Simulation summary

Compound & Symmetry & Theory & Distance between nearest zinc atoms [Å] & Nearest-neighbour Zr–Zn distance [Å] & Nearest-neighbour Y–Zn distance [Å] \\
\hline
YZr$_2$Zn$_9$ & R-3m & r2SCAN & 2.57 & 2.99 & 3.03 \\